r2SCAN run on cubic zirconium dioxide, (211) face, terminated by a half-occupied layer of ZrO2, with ZrO2 beneath, from the bulk band edges finished: surface ionisation energy = 6.64 eV
r2SCAN+SOC run on NaYGeCl6 (P-31c) finished: magnitude of the valence-band spin splitting = 0.00 meV, valence-band spin-splitting strength αv = 0.00 eV Å, spin-splitting energy ΔE (CB) = 0.00 meV, conduction band spin splitting parameter αc = 0.00 eV Å
r2SCAN+rVV10 run on ruthenium dioxide (110)–1L gallium selenide interface finished: unrelaxed work of adhesion = 0.357 J m-2, interface distance d = 2.342 Å, contact work function = 5.461 eV, shift of the vacuum level caused by the 2D overlayer = -0.080 eV
HSE06+SOC run on rhombohedral Cd2HgO3 (R-3m, rhombohedral), holes finished: thermoelectric power (TEP) at 900 K with doping of 1e+18 per cubic centimetre = 818 uV/K, thermoelectric power (TEP) at 900 K with doping of 1e+19 per cubic centimetre = 628 uV/K, thermoelectric power (TEP) at 900 K with doping of 1e+20 per cubic centimetre = 430 uV/K, thermoelectric power (TEP) at 900 K with doping of 1e+21 per cubic centimetre = 232 uV/K
r2SCAN run on trigonal BiCdF6 (P-31c, trigonal) finished: ΔE_hull = 73 meV per atom, cohesive energy = 3.34 eV atom⁻¹, density = 5.47 g/cm^3, formation enthalpy with spin-orbit coupling = -2.188 eV atom⁻¹
r2SCAN run on orthorhombic GaNd3O6 (Cmc21, orthorhombic) finished: high-frequency edge of the phonon DOS = 661 cm^-1, zone-center wavenumber νLO of the highest longitudinal mode = 658 cm^-1, average phonon wavenumber = 310 cm^-1, Debye temperature ΘD based on the mean phonon frequency ⟨ω⟩ = 594 K, largest phonon DOS gap = 36 cm^-1, zero-point energy correction = 57.6 meV per atom
SevenNet-0 (machine-learned potential) run on cubic Hf3NTi (Pm-3m, cubic) finished: incompressibility = 174 GPa
r2SCAN+rVV10 with HSE06 band edges run on indium(III) selenide (10-10)/zinc germanium arsenide (110) heterostructure finished: valence-band edge of the film above that of the substrate = -1.07 eV, conduction-band edge of the film above that of the substrate = -0.22 eV
HSE06 run on trigonal Cd3Ir2 (P-3m1, trigonal), constrained to the Ir2In3 lattice finished: lowest ω_opt(Γ) (< 0 if imaginary) = 83.73 cm^-1
r2SCAN run on orthorhombic Ag3BS4 (Pmn21, orthorhombic) finished: width of the hyperbolic frequency range = 0.00 eV, average imaginary part of the interband relative permittivity (800–2500 nm) = 12
r2SCAN+rVV10 shifted to the HSE06 gap run on rhombohedral Br12PdY7 (R-3, rhombohedral) finished: calculated absorption onset relative to the band gap = 0.10 eV, direct optical absorption onset E_onset at 10 μm⁻¹ = 0.64 eV, α at 589 nm (direct transitions only) = 11 per μm, η_max of an ideal 0.5 μm thick solar cell (direct transitions only) = 14.5 %
HSE06+D3 run on chalcopyrite copper indium telluride finished: enthalpy of formation = -0.33 eV atom⁻¹; vs measured: formation enthalpy -107.1 kJ/mol, or -0.2775 eV/atom
r2SCAN+rVV10 run on Ibam SiSe2(010) on F-43m ZnTe(110) finished: interface separation energy = 0.16 J m-2, minimum interfacial distance = 3.22 Å, interface dipole potential = -0.13 eV
r2SCAN shifted to the HSE06 gap run on BaCuCmS3 (Cmcm) finished: RI (long-wavelength limit) = 2.47, high-frequency dielectric constant = 6.12, n at 589 nm = 2.64, static electronic birefringence = 0.100, birefringence at 589 nm = 0.121, direct optical absorption onset E_onset at 1 μm⁻¹ = 2.71 eV
PBEsol run on tetragonal CuIn3Lu4 (P4/mmm, tetragonal) finished: average DOS within approximately ±0.2 eV of the Fermi level = 0.692 states/eV per atom
r2SCAN+rVV10 run on triclinic C26H24N2O10S2Zn (P-1, triclinic) finished: ΔE_hull = 211 meV per atom, cohesive energy = 5.00 eV atom⁻¹, density = 1.76 g/cm^3
HSE06 run on orthorhombic C3Ca3Se (Cmmm, orthorhombic), under uniaxial strain of +1% in the [010] direction finished: cell volume per atom = 21.2 Å³/atom
r2SCAN run on orthorhombic FeHf6Zn5 (Immm, orthorhombic) finished: ⟨V_Bader⟩(Hf) = 16.1 Å3, ⟨V_Bader⟩(Fe) = 19.1 Å3, ⟨V_Bader⟩(Zn) = 18.6 Å3
r2SCAN run on chalcopyrite zinc germanium arsenide, temperature: 300 K finished: third-order force as a percentage of the second-order force for classical thermal displacements = 17, percent 4-phonon contribution to τ⁻¹ of heat-carrying phonons = 9, wave-like tunneling share of κL in percent = 1
r2SCAN run on trigonal Hg3Mg3S4Se2 (P3m1, trigonal), constrained to the Cd3Hg3S4Se2 lattice finished: mean nearest-neighbour distance = 2.571 Å, average nearest-neighbor distance at the 4-coordinate Mg site = 2.546 Å
r2SCAN run on orthorhombic sodium perchlorate (NaClO4) (Pnma, orthorhombic) finished: electron density-of-states effective mass = 0.60 mₑ, effective conduction band density of states (300 K) = 1.2e+19 per cm³, ΔE to next CB = 1.09 eV, hole eff. mass = 7.1 mₑ, hole DOS effective mass = 9.3 mₑ, 300 K effective density of valence-band states NV = 7.1e+20 per cm³
r2SCAN run on cubic C10Cs (Im-3, cubic) finished: elastic modulus c11 = 54.5 GPa, elastic modulus c12 = 18.2 GPa, elastic modulus c44 = 14.2 GPa
r2SCAN run on cubic hafnium pyrovanadate (HfV2O7) (Pa-3, cubic), (100) face, on: cation finished: Ead of H2O on a metal(loid) cation = -1.08 eV, Ead of NH3 on a metal(loid) cation = -1.42 eV, E_ads(H2O) − E_ads(NH3) on a metal or metalloid ion = 0.33 eV
r2SCAN run on rhombohedral AgAu2Mg4Pd (R-3m, rhombohedral) finished: density of states at the Fermi level with spin-orbit coupling = 0.24 per eV per atom